First-principles data

## Pt4Ge3Si3 (P-6m2)
r²SCAN results
cell volume V: 168.3 Å³
number of formula units Z: 1

## triclinic ordered PtI0.75Br1.25 (P1)
r²SCAN results
volume of the unit cell: 376.2 Å³
number of atoms in the cell: 12

## cubic InTe (Fm-3m)
PET-OMat-S (machine-learned potential) results
unit-cell volume (Z = 4): 249.2 Å³

## La3DyFe4O12 (Pm)
r²SCAN+U results
unit cell volume (20 atoms): 240.2 Å³
volume per atom: 12.01 Å³

## orthorhombic Yb3BaSi5 (Cmcm)
r²SCAN+rVV10 results
unit cell volume (Z = 4): 802.4 Å³

## Sc2SbS (R3m)
r²SCAN results
unit cell volume (hexagonal axes): 256.7 Å³
number of formula units Z: 3

## trigonal GaGeCN (P3m1)
r²SCAN results
unit-cell volume: 46.60 Å³
number of formula units Z: 1

## monoclinic PuCeTl2Se4 (P2/m)
r²SCAN+rVV10 results
volume of the unit cell (Z = 1): 243.4 Å³

## orthorhombic FeCs2O4 (Pnma)
r²SCAN+U results
volume of the conventional unit cell (Z = 4): 587.7 Å³

## orthorhombic Zr2Sr2Se3Te3 (Amm2)
LDA results
volume of the conventional unit cell: 587.0 Å³
number of formula units Z: 2
volume per atom: 29.35 Å³

## OsSi2 (Cmce)
r²SCAN results
unit cell volume (Z = 16): 677.8 Å³
volume per atom: 14.12 Å³

## rhombohedral PbCaC2O6 (R-3)
LDA+U results
unit cell volume (hexagonal axes, 30 atoms): 383.0 Å³

## rhombohedral Mn3NiO7 (R-3)
PBE+U results
volume of the unit cell (hexagonal axes): 747.1 Å³
number of formula units Z: 6

## Ge2Si3 (C2/m)
GFN1-xTB (tight binding) results
volume of the conventional unit cell: 457.6 Å³
number of atoms in the cell: 20
volume per atom: 22.88 Å³

## alpha-NaVO3 (C2/c)
r²SCAN results
unit cell volume (40 atoms): 553.6 Å³

## BaCu3Ru4O12 (Im-3)
LAK results
remark: doubtful
volume of the conventional unit cell: 440.4 Å³
number of atoms in the cell: 40